When D022 VPt$_3$ is calculated with OFR2, the volume of the unit cell (Z = 2) is 116.1 Å³ and the volume per atom is 14.51 Å³. When rhombohedral ZnSe [R3m] is calculated with SevenNet-0 (machine-learned potential), the unit cell volume (hexagonal axes) is 568.2 Å³ and the number of formula units Z is 12. When monoclinic CdNi$_2$F$_7$ [C2/c] is calculated with r2SCAN+U, the conventional cell volume is 534.4 Å³, the number of formula units Z is 4 and the volume per atom is 13.36 Å³. We ran HSE06 on trigonal Pb$_5$MgSe$_3$Te$_3$ [P3m1] and found that its cell volume V (12 atoms) is 364.8 Å³ and its volume per atom is 30.40 Å³. When tetragonal Ba$_2$LiAgCu$_2$As$_4$ [P$\bar{4}$m2] is calculated with HSE06, the cell volume V is 212.2 Å³ and the number of atoms in the cell is 10. We ran r²SCAN on monoclinic Cd$_2$Sn$_2$AsSb$_3$ [C2] and found that its volume of the unit cell is 532.3 Å³ and its number of formula units Z is 2. We ran r2SCAN+rVV10 on cubic Rb$_4$CaCd$_3$Br$_{12}$ [Im$\bar{3}$m] and found that its unit-cell volume (40 atoms) is 1332 Å³ and its volume per atom is 33.30 Å³. When tetragonal Sr$_2$Sb [I4/mmm] is calculated with r2SCAN+rVV10, the unit cell volume is 445.1 Å³, the number of atoms in the cell is 12 and the volume per atom is 37.09 Å³. When Co2Pd2N [P4/mmm] is calculated with PET-OMat-S (machine-learned potential), the unit cell volume (5 atoms) is 60.52 Å³ and the volume per atom is 12.10 Å³. When orthorhombic YAl$_3$N$_4$ [Pmmm] is calculated with r2SCAN+rVV10, the unit cell volume is 80.13 Å³ and the number of formula units Z is 1. When CuNbO3 [R-3c] is calculated with LDA, the cell volume (hexagonal axes, 30 atoms) is 319.9 Å³ and the volume per atom is 10.66 Å³. When AgNi4Sn [F-43m] is calculated with SevenNet-l3i5 (machine-learned potential), the unit cell volume is 326.4 Å³ and the number of atoms in the cell is 24. We ran r²SCAN on LuHfTaO6 [P-6] and found that its volume of the conventional unit cell is 87.75 Å³ and its number of formula units Z is 1. We ran LAK on rhombohedral CsNCO [R3m] and found that its cell volume (hexagonal axes, Z = 3) is 315.6 Å³ and its volume per atom is 26.30 Å³. We ran PET-OMat-S (machine-learned potential) on orthorhombic In$_2$AlGaNSb$_3$ [Pmm2] and found that its cell volume is 218.2 Å³, its number of atoms in the cell is 8 and its volume per atom is 27.28 Å³. We ran r²SCAN on orthorhombic K$_5$CuO$_2$(CO$_3$) [Aem2] and found that its volume of the unit cell is 971.0 Å³, its number of formula units Z is 4 and its volume per atom is 20.23 Å³.